Calculated properties

compound; functional; remark; εs
melt-quenched amorphous Si₆₇C₂₅O₈ (mass density 2.517 g cm⁻³); r²SCAN; a learned potential made the glass; 13.847
melt-quenched amorphous Si₀.₅₇Sr₀.₂Ca₀.₁₅Al₀.₀₈O₀.₆₂₉N₀.₆₅₄; r²SCAN; a learned potential made the glass; 10.017
amorphous Zr76Y16La8 oxide; r²SCAN; a learned potential made the glass; 22.001
melt-quenched amorphous 60ZnO–20WO₃–11GeO₂–9SiO₂ (mol%); r²SCAN; a learned potential made the glass; 11.8